First-principles data

With HSE06+SOC, we obtain for free holes in titanium triselenide (TiSe3) (space group P21/m, #11) a S (900 K, doping 1e+18 cm⁻³) of -163 uV/K, a S (900 K, doping 1e+20 cm⁻³) of 231 uV/K and a S (900 K, doping 1e+21 cm⁻³) of 101 uV/K.
With r2SCAN+SOC, we obtain for conduction-band electrons in β-tellurium(IV) oxide a S (900 K, doping 1e+18 cm⁻³) of -562 uV/K, a S (900 K, doping 1e+19 cm⁻³) of -365 uV/K and a S (900 K, doping 1e+20 cm⁻³) of -177 uV/K.
With r2SCAN+SOC, we obtain for free holes in indium aluminum antimonide In3AlSb4 (space group P-43m, #215) (remark: The undoped crystal's own electrons and holes change the coefficient by 10 μV/K or more up to 10¹⁸ per cm³ at 600 K and up to 10¹⁹ at 900 K, and the second set's often at heavier doping and lower temperature too. Those values, of which some even have their sign reversed, hang on the gap, and on giving electrons and holes the same relaxation time. r2SCAN usually makes a gap too narrow. HSE06 gives these bands a gap of 0.60 eV) a S (900 K, doping 1e+18 cm⁻³) of -46 uV/K, a S (900 K, doping 1e+19 cm⁻³) of 347 uV/K, a S (900 K, doping 1e+20 cm⁻³) of 202 uV/K and a S (900 K, doping 1e+21 cm⁻³) of 85 uV/K.
With r2SCAN+SOC, we obtain for free holes in molybdic anhydride (MoO3) (space group Cmcm, #63) a S (900 K, doping 1e+18 cm⁻³) of 823 uV/K, a S (900 K, doping 1e+19 cm⁻³) of 625 uV/K, a S (900 K, doping 1e+20 cm⁻³) of 426 uV/K and a S (900 K, doping 1e+21 cm⁻³) of 228 uV/K.
With HSE06+SOC, we obtain for conduction-band electrons in K2SiAs2 (space group Ibam, #72) a S (900 K, doping 1e+18 cm⁻³) of -695 uV/K, a S (900 K, doping 1e+19 cm⁻³) of -497 uV/K, a S (900 K, doping 1e+20 cm⁻³) of -303 uV/K and a S (900 K, doping 1e+21 cm⁻³) of -138 uV/K.
Calculations on free holes in titanium nickel aluminum antimonide Ti2Ni2AlSb (space group I-42d, #122) with HSE06+SOC yield a S (900 K, doping 1e+18 cm⁻³) of -263 uV/K, a S (900 K, doping 1e+19 cm⁻³) of 134 uV/K, a S (900 K, doping 1e+20 cm⁻³) of 428 uV/K and a S (900 K, doping 1e+21 cm⁻³) of 242 uV/K.
Calculations on free holes in LaSb3O9 (space group Cmcm, #63) with HSE06+SOC yield a S (900 K, doping 1e+18 cm⁻³) of 736 uV/K, a S (900 K, doping 1e+19 cm⁻³) of 538 uV/K, a S (900 K, doping 1e+20 cm⁻³) of 340 uV/K and a S (900 K, doping 1e+21 cm⁻³) of 145 uV/K.
Calculations on free holes in CuIn2AsTe2 (space group I-4m2, #119) with r2SCAN+SOC (remark: The undoped crystal's own electrons and holes change the coefficient by 10 μV/K or more up to 10¹⁹ per cm³ at 300 K, up to 10¹⁹ at 600 K and up to 10²⁰ at 900 K, and the second set's often at heavier doping and lower temperature too. Those values, of which some even have their sign reversed, hang on the gap, and on giving electrons and holes the same relaxation time. r2SCAN usually makes a gap too narrow. HSE06 gives these bands a gap of 0.44 eV) yield a S (900 K, doping 1e+18 cm⁻³) of -79 uV/K, a S (900 K, doping 1e+19 cm⁻³) of 22 uV/K, a S (900 K, doping 1e+20 cm⁻³) of 215 uV/K and a S (900 K, doping 1e+21 cm⁻³) of 108 uV/K.